| compound | symmetry | system | functional | remark | result |
|---|---|---|---|---|---|
| BiO$_{2}$ | #15 | negative charge carriers (e⁻) | r2SCAN with spin–orbit coupling | - | Seebeck coefficient (1e+18 cm⁻³ doping, 300 K) -534 μV K⁻¹; Seebeck coefficient (1e+19 cm⁻³ doping, 300 K) -338 μV K⁻¹; Seebeck coefficient (1e+20 cm⁻³ doping, 300 K) -156 μV K⁻¹; Seebeck coefficient (1e+21 cm⁻³ doping, 300 K) -38 μV K⁻¹ |
| Cu$_{2}$MgSiSe$_{4}$ | #121 | negative charge carriers (e⁻) | HSE06 with spin–orbit coupling | - | Seebeck coefficient (1e+18 cm⁻³ doping, 300 K) -271 μV K⁻¹; Seebeck coefficient (1e+19 cm⁻³ doping, 300 K) -106 μV K⁻¹; Seebeck coefficient (1e+20 cm⁻³ doping, 300 K) -28 μV K⁻¹ |
| BaAg$_{2}$SiSe$_{4}$ | #23 | hole carriers | r2SCAN with spin–orbit coupling | The undoped crystal's own electrons and holes change the coefficient by 10 μV/K or more up to 10¹⁸ per cm³ at 900 K, and the second set's often at heavier doping and lower temperature too. Those values hang on the gap, and on giving electrons and holes the same relaxation time. r2SCAN usually makes a gap too narrow. HSE06 gives these bands a gap of 1.23 eV | Seebeck coefficient (1e+18 cm⁻³ doping, 300 K) 369 μV K⁻¹; Seebeck coefficient (1e+19 cm⁻³ doping, 300 K) 182 μV K⁻¹; Seebeck coefficient (1e+20 cm⁻³ doping, 300 K) 54 μV K⁻¹ |
| YAsOSe$_{2}$ | #129 | negative charge carriers (e⁻) | r2SCAN with spin–orbit coupling | The undoped crystal's own electrons and holes change the coefficient by 10 μV/K or more up to 10¹⁹ per cm³ at 300 K, up to 10²⁰ at 600 K and up to 10²⁰ at 900 K, and the second set's often at heavier doping and lower temperature too. Those values hang on the gap, and on giving electrons and holes the same relaxation time. r2SCAN usually makes a gap too narrow | Seebeck coefficient (1e+20 cm⁻³ doping, 300 K) -172 μV K⁻¹; Seebeck coefficient (1e+21 cm⁻³ doping, 300 K) -80 μV K⁻¹ |